TlMoOCl4 [C2] was studied in optPBE-vdW, where its unit cell volume (Z = 2) equals 352.0 Å³ and its volume per atom equals 25.14 Å³. C2H6N4Se2 [P21/c] was studied in r2SCAN+D3(BJ), where its conventional cell volume equals 315.9 Å³ and its number of atoms in the cell equals 28. Within DFT-PBEsol, wurtzite MnN is found to have a cell volume of 38.01 Å³ and a number of atoms in the cell of 4. In4NAs2Sb [R3m] was studied in DFT-PBEsol, where its unit-cell volume (hexagonal axes) equals 628.6 Å³, its number of formula units Z equals 3 and its volume per atom equals 26.19 Å³. GaIn2Sc2N5 [C2/m] was studied in DFT-r2SCAN, where its unit cell volume equals 230.4 Å³, its number of atoms in the cell equals 20 and its volume per atom equals 11.52 Å³. Within DFT-PBEsol, Au4Cu3In [Fmmm] is found to have a unit-cell volume of 491.9 Å³, a number of formula units Z of 4 and a volume per atom of 15.37 Å³. Within HSE06+D3, SnZnAg2Se3S [Cm] is found to have a volume of the conventional unit cell (16 atoms) of 391.4 Å³ and a volume per atom of 24.46 Å³. Ru2USi2 [I4/mmm] was studied in DFT-r2SCAN, where its volume of the unit cell equals 165.7 Å³ and its number of atoms in the cell equals 10.